Q: What does DFT (r2SCAN) give for Al<sub>3</sub>Co<sub>4</sub>Nb in I4/mmm ((001) plane strained biaxially by -2%)?
A: The lattice strain Δd/d<sub>0</sub> of the (001) planes is 3.439 %.

Q: What does hybrid DFT (HSE06) give for ordered Mg<sub>0.25</sub>Hg<sub>0.25</sub>Zn<sub>0.5</sub>Se in P-4m2 ((001) plane strained biaxially by -4.5%)?
A: The lattice strain Δd/d<sub>0</sub> of the (001) planes is 5.436 %.

Task: estimate the hybrid DFT (HSE06) result for AlKSe<sub>2</sub> in I4/mcm ((001) plane strained biaxially by -2.4%).
Answer: lattice strain Δd/d<sub>0</sub> of the (001) planes 0.492 %